{"compound": "MnCr₂C", "space_group": "Cmcm", "method": "r2SCAN meta-GGA", "ħω_p [eV]": 2.45, "rms band velocity at the Fermi level [×10⁵ m/s]": 1.74, "electrical resistivity times electron MFP [×10⁻¹⁶ Ω m²]": 15.7, "lowest plasma frequency ωp [eV]": 1.59, "largest principal plasma frequency [eV]": 2.88, "product of resistivity and electron mean free path along the most favourable axis [×10⁻¹⁶ Ω m²]": 11.5}
{"compound": "Cu₉Mg₁₆Si₂", "space_group": "P312", "system": "NSP calculation", "method": "r2SCAN meta-GGA", "formation energy per atom [eV atom⁻¹]": -0.10}
{"compound": "Ag₅Y₄Ba", "space_group": "P4/mmm", "method": "r2SCAN meta-GGA", "mean net atomic charge of Ba from Bader analysis [e]": 1.05, "mean net atomic charge of Y from Bader analysis [e]": 1.60, "mean net atomic charge of Ag from Bader analysis [e]": -1.49}
{"compound": "NdCsS₂", "space_group": "R3̄m", "system": "negative charge carriers (e⁻)", "method": "r2SCAN with spin–orbit coupling", "thermoelectric power at 300 K and a carrier density of 1e+18 cm⁻³ [μV/K]": -521, "thermoelectric power at 300 K and a carrier density of 1e+19 cm⁻³ [μV/K]": -325, "thermoelectric power at 300 K and a carrier density of 1e+20 cm⁻³ [μV/K]": -144, "thermoelectric power at 300 K and a carrier density of 1e+21 cm⁻³ [μV/K]": -38}
{"compound": "InCuGe₂P₄", "space_group": "I4̄", "system": "compare: mixture", "method": "BEEF-vdW", "formation energy calculated with the BEEF-vdW functional [eV atom⁻¹]": -0.129, "Bayesian error estimate for the energy of formation (BEEF-vdW) [eV atom⁻¹]": 0.026, "ensemble spread of the energy of decomposition into competing phases [meV atom⁻¹]": 2, "fraction of the ensemble in which it is lower in energy than the mixture of competing phases [%]": 22}
{"compound": "GaAgRhBa₂", "space_group": "P4/nmm", "method": "r2SCAN meta-GGA", "optical dielectric constant (real part, 633 nm)": -2.8, "imaginary part of the relative permittivity at 633 nm": 9.1}
{"compound": "BiY₃S₆", "space_group": "P2₁", "method": "r2SCAN meta-GGA", "high-frequency dielectric constant ε∞ (r2SCAN)": 7.41}
{"compound": "ZnPtMg", "space_group": "Imma", "method": "r2SCAN meta-GGA", "ħω_p [eV]": 5.93, "rms band velocity at the Fermi level [×10⁵ m/s]": 8.96, "electrical resistivity times electron MFP [×10⁻¹⁶ Ω m²]": 13.2, "lowest plasma frequency ωp [eV]": 4.22, "largest principal plasma frequency [eV]": 7.16, "product of resistivity and electron mean free path along the most favourable axis [×10⁻¹⁶ Ω m²]": 9.06}
{"compound": "Al₂CaSb₂O₇", "space_group": "R32", "method": "r2SCAN meta-GGA", "E_above_hull [meV atom⁻¹]": 54, "cohesive energy (E_coh) [eV atom⁻¹]": 5.36, "crystallographic density Dx [g/cm^3]": 4.10, "formation energy with SOC [eV atom⁻¹]": -2.501}
{"compound": "BiSbV₂O₈", "space_group": "P2", "method": "GGA-PBEsol", "volume per atom [Å³ per atom]": 15.7}
{"compound": "CdAg₂GeS₄", "space_group": "Pna2₁", "system": "negative charge carriers (e⁻)", "method": "HSE06 with spin–orbit coupling", "highest power factor normalised by the relaxation time at 300 K [×10¹⁰ W/(m K² s)]": 1.8, "highest power factor normalised by the relaxation time at 600 K [×10¹⁰ W/(m K² s)]": 4.8, "highest power factor normalised by the relaxation time at 900 K [×10¹⁰ W/(m K² s)]": 8.5}
{"compound": "RuMnLaC₂", "space_group": "I4̄m2", "method": "r2SCAN with spin–orbit coupling", "orbital moment μL of Ru for spins parallel to the c axis [Bohr magnetons]": 0.010, "Ru orbital moment for magnetization along the a axis [Bohr magnetons]": 0.009}
{"compound": "Nb4AuSnC2", "space_group": "P-6m2", "method": "r2SCAN meta-GGA", "CIE 1976 lightness": 75, "CIELAB a* (+ red, − green)": 5, "CIELAB b* (+ yellow, − blue)": -1, "chroma in the CIE L*a*b* colour space": 5}
{"compound": "cubic GaP(110)/tetragonal ZnGeAs₂(110) heterostructure", "method": "r2SCAN+rVV10", "remark": "not checked against measurements", "valence band offset of GaP with respect to ZnGeAs₂ [eV]": -0.56, "conduction band offset of GaP with respect to ZnGeAs₂ [eV]": 0.62}
{"compound": "AlScCO", "space_group": "P6₃mc", "system": "temp. 300 K", "method": "r2SCAN meta-GGA", "cubic anharmonic force as a percentage of the harmonic force at classical thermal displacements": 14, "percentage contribution of four-phonon processes to the scattering of heat-carrying phonons": 3, "Wigner coherence term as a percentage of total κL": 1}
{"compound": "AgAuB2S4", "space_group": "I-4", "method": "vdW-DF-cx", "harmonic average of the effective mass of holes over crystal directions [m_0]": 0.743}
{"compound": "SrBa₅O₆", "space_group": "C2/m", "system": "substitutional Tm impurity at the Sr site, in the growth regime where the defect forms most readily", "method": "r2SCAN with HSE06 band edges", "remark": "further charges may be stable", "midgap formation energy [eV]": -1.29}
{"compound": "Al₂ZnCuSc₄", "space_group": "R3̄m", "method": "r2SCAN meta-GGA", "elastic constant C11 [GPa]": 172, "elastic constant C12 [GPa]": 49.9, "elastic constant C13 [GPa]": 31.3, "elastic constant C33 [GPa]": 191, "elastic constant C44 [GPa]": 43.7, "elastic constant C14 [GPa]": -24.4}
{"compound": "Sc₂Se", "space_group": "P6₃mc", "method": "r2SCAN meta-GGA", "theoretical bandgap energy [eV]": 0.00}
{"compound": "CaIn2Ga", "space_group": "I4/mmm", "method": "r2SCAN meta-GGA", "worst-axis ρ0λ [×10⁻¹⁶ Ω m²]": 14.8}
{"compound": "Ni₂ScGe₂", "space_group": "I4/mmm", "method": "SevenNet-0 (machine-learned potential)", "lowest q = 0 optical phonon frequency ν_opt (minus sign if imaginary) [cm⁻¹]": 64.22}
{"compound": "Ag₂Au₅Mg", "space_group": "I4/mmm", "system": "under biaxial strain of +1.5% in the (100) plane", "method": "GGA-PBEsol", "theoretical bandgap energy [eV]": 0.00}
{"compound": "Rh₃Ta₂Ti", "space_group": "Cmmm", "method": "r2SCAN meta-GGA", "PDOS(EF) of titanium 3d orbitals per eV per atom of Ti": 1.56, "PDOS(EF) of tantalum 5d orbitals per eV per atom of Ta": 0.79, "PDOS(EF) of rhodium 4d orbitals per eV per atom of Rh": 0.37}
{"compound": "SnMo2S5Se", "space_group": "Cm", "system": "-1% biaxial strain in the (001) plane", "method": "DFT-LDA", "theoretical bandgap energy [eV]": 0.00}